| Compound | Space group | System | Functional | Remark | Result |
|---|---|---|---|---|---|
| Ni3Cu | P4/mmm | - | r²SCAN | - | root-mean-square displacement of Ni along one axis at 0 K 0.039 Å; root-mean-square displacement of Cu along one axis at 0 K 0.039 Å |
| Pd₄CuInP | P4/mmm | - | r²SCAN | - | ħω_p (intraband, unscreened) 5.26 eV; minimum unscreened ħω_p over polarizations 5.06 eV; localized surface plasmon resonance quality factor −ε1/ε2 at 633 nm 0.10; solar energy absorption of an opaque layer 39 %; VLT (10 nm film) 22 %; width of the hyperbolic region 0.00 eV |
| YAg₂GeSe₄ | Cm | - | r²SCAN | - | ħω_p (intraband, unscreened) 3.45 eV; minimum unscreened ħω_p over polarizations 1.88 eV; lowest plasmon energy 15.74 eV; solar energy absorption of an opaque layer 64 %; VLT (10 nm film) 59 %; width of the hyperbolic region 0.29 eV |
| amorphous Ni₀.₅₂Si₀.₂₉Nb₀.₁₉ | - | - | r²SCAN | a learned potential made the glass | mass per unit volume 7.54 g/cm3 |
| Ag2MgGaF7 | Imma | - | r2SCAN + SOC | - | electronic band gap at the r2SCAN+SOC level 2.15 eV |
| Cu3CoS4 | I-42m | - | r²SCAN | - | plasma energy ħω_p 4.09 eV; vF,rms 3.84 ×10⁵ m/s; product of electrical resistivity ρ and carrier mean free path λ 13.0 ×10⁻¹⁶ Ω m²; plasma frequency along the direction where it is lowest 4.00 eV; largest intraband plasma frequency 4.13 eV; resistivity scaling figure of merit ρλ for the best axis 12.3 ×10⁻¹⁶ Ω m² |
| Na₅AlO₄ | Pbca | - | r²SCAN | - | electron effective mass m* 0.43 m₀ |
| VWCr2 | Pmma | - | r²SCAN | the magnetic order is undecided | maximum local magnetic moment 2.69 Bohr magnetons; net magnetization 0.00 T; magnitude of the spin polarisation of the Fermi-level density of states 0.00 % |
| fcc Cu(110)/tetragonal HfO₂(100) interface, coincidence cell 2 | - | - | r2SCAN+rVV10 | this method failed a lab check: work of separation | work per unit area to separate the interface into two free surfaces 1.87 J/m2 |
| YIn3S6 | P21/m | Mg on Y's site | DD-RSH-CAM | - | (+/-) level relative to the valence band maximum 1.10 eV; (+/-) level's depth below the conduction band minimum 1.06 eV |
| Hf2RhIn | P4/mmm | - | r²SCAN | - | ratio of absorption cross-section to particle volume for a small sphere suspended in water at wavelengths of 400 to 700 nm 13 μm²/μm³; ratio of absorption cross-section to particle volume for a small sphere suspended in water at wavelengths of 700 to 1350 nm 5.4 μm²/μm³ |
| LaYAgAl | P4mm | - | GGA-PBEsol | - | ΔHf -0.35 eV per atom |